First-principles data

## tetragonal Cu2LuSi2(103) slab [I4/mmm, no. 139]
r²SCAN results
remark: on (103), nearest to Lu and Si
r2SCAN activation energy for NH3 dissociation from the gas phase: 0.08 eV
DFT-r2SCAN reaction barrier for NH3 dissociation from the adsorbed molecular precursor: 1.20 eV
ETS(NH3 dissociation, r²SCAN): 0.08 eV